Simulation summary

formula; space group; functional; result
Sc3ZrO6; Ia-3; r²SCAN+rVV10; "volume of the unit cell (80 atoms) 974.4 Å³; volume per atom 12.18 Å³"
chalcopyrite CdSiAs2; I-42d; SevenNet-0 (machine-learned potential); "cell volume 400.4 Å³; number of atoms in the cell 16"
Ca2SnAsS6O24; R3; r²SCANh; volume of the conventional unit cell (hexagonal axes, 204 atoms) 2907 Å³
HfSnO4; Cmmm; PBE; "volume of the unit cell 152.3 Å³; number of atoms in the cell 12"
ordered In0.5Ga0.5At3; C2; PET-MAD-S 1.6+D3(BJ) (machine-learned potential); volume of the conventional unit cell (16 atoms) 620.7 Å³
arsenic (As); C2/m; r2SCAN; unit-cell volume (2 atoms) 39.70 Å³
BaPb2Ta2O8; R3m; r2SCAN; "volume of the conventional unit cell (hexagonal axes) 666.1 Å³; number of atoms in the cell 39"
ScLiS2; R-3m; optB86b-vdW; unit cell volume (hexagonal axes, 12 atoms) 269.5 Å³
Au2InGaO4; P-3m1; r2SCAN; "unit-cell volume 106.8 Å³; number of formula units Z 1"
Ag2HgGeS2Te2; Fmm2; r2SCAN; "conventional cell volume 886.0 Å³; number of atoms in the cell 32"
Sr4Cu3Al; Pmm2; r2SCAN; "unit cell volume 237.0 Å³; number of formula units Z 1"
PdZr2SeS3; Pm; r2SCAN; "unit cell volume 151.1 Å³; number of atoms in the cell 7; volume per atom 21.59 Å³"
MgTiRh2; Fm-3m; r2SCAN; "conventional cell volume 231.7 Å³; number of atoms in the cell 16"
LaNiSn2; Cmcm; r2SCAN; "unit cell volume 377.1 Å³; number of formula units Z 4"
TaGeAs; P3_212; r2SCAN; "conventional cell volume 147.5 Å³; number of atoms in the cell 9; volume per atom 16.39 Å³"
LiCaBi; F-43m; r2SCAN; unit cell volume (Z = 4) 376.8 Å³
CB4Cl6O; R3m; rVV10; "volume of the conventional unit cell (hexagonal axes, 36 atoms) 748.7 Å³; volume per atom 20.80 Å³"
Rb2Na2CdBi2; R-3m; PBE; "unit cell volume (hexagonal axes) 932.4 Å³; number of formula units Z 3"
Na2AgYCl6; R3; r²SCAN+rVV10; "unit cell volume (hexagonal axes) 749.7 Å³; number of formula units Z 3; volume per atom 24.99 Å³"
ZrNiBi; Pmma; r²SCAN+D3(BJ); "cell volume V 131.3 Å³; number of formula units Z 2"
PtNi2GeSi2; Pm; vdW-DF-cx; cell volume (12 atoms) 158.2 Å³
Al4NSb3; I-42m; PBEsol; "volume of the unit cell 363.0 Å³; number of atoms in the cell 16"
TiPtNiGa; F-43m; PBEsol; "conventional cell volume (Z = 4) 219.9 Å³; volume per atom 13.74 Å³"
ordered Ti0.5Zr0.5B; Amm2; SevenNet-l3i5 (machine-learned potential); unit cell volume (8 atoms) 97.53 Å³
hexagonal germanium dioxide; -; SevenNet-0 (machine-learned potential); "volume of the conventional unit cell 128.9 Å³; number of formula units Z 3; volume per atom 14.32 Å³"
Sc2GaB2; Pmmm; r2SCAN; volume of the conventional unit cell (Z = 16) 1071 Å³
YLuO3; P3m1; PBEsol; "conventional cell volume 64.34 Å³; number of atoms in the cell 5"
W4Hf3Si5; Cm; PBE; "volume of the conventional unit cell (Z = 2) 402.4 Å³; volume per atom 16.77 Å³"
indium gallium zinc oxide (ZnInGaO4); Imma; PBEsol; unit cell volume (Z = 4) 323.9 Å³
Y8C3N; R-3m; HSE06; "cell volume (hexagonal axes, 36 atoms) 806.2 Å³; volume per atom 22.39 Å³"
ordered Cs0.5Rb0.5SnI3; P4/mmm; PBEsol; volume of the unit cell (10 atoms) 465.7 Å³
SrAg4Ga8; I4/mmm; r2SCAN; "volume of the conventional unit cell 484.4 Å³; number of atoms in the cell 26"